First-principles data

* Hf4SiTe5 [C2/m]: r2SCAN+rVV10 resistivity–mean free path product along the worst axis 77.5 ×10⁻¹⁶ Ω m²
* tungsten ditelluride [P-6m2]: r2SCAN+rVV10 calculated single-layer band gap 1.18 eV, calculated SOC-included band gap Eg of the monolayer 0.86 eV
* Cs₂Ba₂SrO₄ [R-3m]: r2SCAN+rVV10 E_f -2.31 eV per atom
* BaGa₂SiSe₆ [P1]: r2SCAN+rVV10 shifted to the HSE06 gap long-wavelength refractive index 2.51, electronic contribution to the dielectric constant 6.30, index of refraction at 589 nm 2.67, birefringence Δn at long wavelengths 0.076, birefringence Δn at 589 nm 0.097, Abbe coefficient 12
* C₈H₁₀Mn₃N₈O₁₀ [P2₁/c]: r2SCAN+rVV10 E above hull 143 meV per atom, cohesive energy 4.91 eV per atom, theoretical density 2.33 g/cm^3
* Tl3OAt [P63/mmc]: r2SCAN+rVV10 CBM effective mass 0.24 m₀
* CsLuO₂ [P6₃/mmc]: PBEsol CBM effective mass 0.44 m₀
* InGa₂Sn₄ [Cmmm]: r2SCAN mean Bader charge on indium atoms 0.20 e, mean Bader charge on gallium atoms -0.07 e, mean Bader charge on tin atoms -0.02 e
* ScZrCo [Cm]: r2SCAN B0 87 GPa
* K₂LiGaF₆ [Fm-3m]: PBEsol lowest zone-center optical phonon frequency (negative if imaginary) 87.03 1/cm, average ε∞ 2.206, static refractive index n(0) averaged over directions 1.485, birefringence n∥ − n⊥ relative to the optic axis 0.000
* bixbyite gadolinium oxide, at a temperature of 300 K: r2SCAN median group velocity vg of the heat carriers 2.6 km/s, median τ of heat-carrying phonons 45 ps
* HfSnZrSe5Te [Cm]: rVV10 E_f -0.86 eV per atom
* 4H-silicon carbide [P6₃mc], P–vacancy defect pair (P_Si–v_C): HSE06 trap level Et − Ev (0/−) 2.40 eV, trap depth Ec − Et (0/−) 0.74 eV
* Sc2Ru3Si4 [C2/c]: r2SCAN L* 76, CIELAB a* -1, b* 2, chroma (C*ab) 2
* Ba₂CuMoO₆ [C2]: r2SCAN+U average Bader volume of Ba 22.3 Å^3, average Bader volume of Cu 9.0 Å^3, average Bader volume of Mo 8.2 Å^3, average Bader volume of O 12.8 Å^3
* YTaRu₄Sn₂ [I4₁/amd]: r2SCAN theoretical density 11.29 g/cm^3, formation energy with respect to competing phases -70 meV per atom, cohesive energy 5.96 eV per atom
* LaScGeO5 [C2/c], holes: r2SCAN + spin-orbit coupling absolute Seebeck coefficient S(T = 300 K) at doping level N = 1e+18 cm⁻³ 637 μV K⁻¹, absolute Seebeck coefficient S(T = 300 K) at doping level N = 1e+19 cm⁻³ 440 μV K⁻¹, absolute Seebeck coefficient S(T = 300 K) at doping level N = 1e+20 cm⁻³ 257 μV K⁻¹, absolute Seebeck coefficient S(T = 300 K) at doping level N = 1e+21 cm⁻³ 139 μV K⁻¹
* Sc₄SbP₂ [Cmcm]: r2SCAN average interband dielectric loss factor ε″ over the 800–2500 nm band 14
* LiSmBi₂ [P4/nmm]: r2SCAN lowest principal value of ρe-ph at 300 K from the r2SCAN functional 22.69 micro-ohm cm, resistivity ratio of the least conductive to the most conductive direction at the r2SCAN level 7.61, phonon contribution to the resistivity at 77 K (Ziman formula, r2SCAN meta-GGA) 6.71 micro-ohm cm, r2SCAN phonon-limited TCR at 300 K 0.346 % per K, Drude momentum relaxation time at T = 300 K calculated with r²SCAN 9.1 fs, intraband plasma energy at the r2SCAN level 4.11 eV
* Cs₂CaBr₄ [I4/mmm]: r2SCAN+rVV10 E above hull 8 meV per atom, cohesive energy 3.58 eV per atom, theoretical density 3.68 g/cm^3
* Y2RhSi2 [C2/m]: r2SCAN+rVV10 surface energy of the most stable facet and termination 1.29 J m-2, WF of the most easily formed facet in its most stable termination 2.94 eV
* TaW₇ [C2/m], ε_[100] = -1.6%, uniaxial: GFN1-xTB (tight binding) strain energy per atom 7.687 meV per atom, applied uniaxial stress (σ > 0 for tension) -9.633 GPa
* C₁₂H₂₄CuN₁₀O₈ [P-1]: r2SCAN+rVV10 shifted to the HSE06 gap long-wavelength refractive index 1.66, electronic contribution to the dielectric constant 2.75, index of refraction at 589 nm 1.68, birefringence Δn at long wavelengths 0.346, birefringence Δn at 589 nm 0.375, Abbe coefficient 39
* SrRhAsO₆ [P312]: r2SCAN effective mass of holes in the a–b plane 1.3 m₀, mh* along c 46 m₀
* Mn₂CoSn [F-43m]: HSE06 volume per atom 15.3 Å^3/atom
* PdAsSe₄ [P2/m]: r2SCAN+rVV10 average Bader volume of Pd 15.2 Å^3, average Bader volume of As 15.3 Å^3, average Bader volume of Se 25.4 Å^3
* Gd2Si2O7 [C2/m]: r2SCAN total magnetic moment per atom 0.00 μ_B/atom
* AgZnF3 [P4/mbm]: r2SCAN shifted to the HSE06 gap direct optical absorption onset E_onset at 1 μm⁻¹ 4.41 eV, calculated energy difference ΔE (absorption onset minus band gap) 1.04 eV, direct optical absorption onset E_onset at 10 μm⁻¹ 6.41 eV, absorption coefficient at 589 nm from direct transitions 0.00 per μm, ideal solar cell efficiency η (thickness L = 0.5 μm, direct absorption) 0.2 %
* Li₄InAsO₆ [C2], Mo dopant on an As site (Mo_As): r2SCAN with HSE06 band edges (remark: further charges may be stable) emission bandwidth at 300 K for hole capture by a center of charge 0 0.71 eV
* Ti2NbSb [Ama2]: r2SCAN volume per atom 17.9 Å^3/atom
* Cr3Ge [Fm-3m], -0.5% biaxial strain in the (111) plane: PET-OMat-S (machine-learned potential) volume per atom 12.7 Å^3/atom
* cubic yttrium oxide [Ia-3], Al–Ca defect pair (Al_Y–Ca_Y): PBE0 trap level Et − Ev (0/−) 1.65 eV